Computed values

r2SCAN gives Rh5Ti4Ca (space group P4/mmm, tetragonal) a ratio of absorption cross-section to particle volume for a small sphere suspended in water at wavelengths of 400 to 700 nm of 10 μm²/μm³ and a ratio of absorption cross-section to particle volume for a small sphere suspended in water at wavelengths of 700 to 1350 nm of 6.5 μm²/μm³. r2SCAN gives RuLaSi2 (space group P2_1/m, monoclinic) a ratio of absorption cross-section to particle volume for a small sphere suspended in water at wavelengths of 400 to 700 nm of 13 μm²/μm³ and a ratio of absorption cross-section to particle volume for a small sphere suspended in water at wavelengths of 700 to 1350 nm of 6.5 μm²/μm³. r2SCAN+rVV10 predicts that NdTe3 (space group Cmcm) has a ratio of absorption cross-section to particle volume for a small sphere suspended in water at wavelengths of 400 to 700 nm of 23 μm²/μm³ and a ratio of absorption cross-section to particle volume for a small sphere suspended in water at wavelengths of 700 to 1350 nm of 2.0 μm²/μm³. r2SCAN gives Pd3Ca2Li (space group R-3m, rhombohedral) a ratio of absorption cross-section to particle volume for a small sphere suspended in water at wavelengths of 400 to 700 nm of 21 μm²/μm³ and a ratio of absorption cross-section to particle volume for a small sphere suspended in water at wavelengths of 700 to 1350 nm of 8.8 μm²/μm³.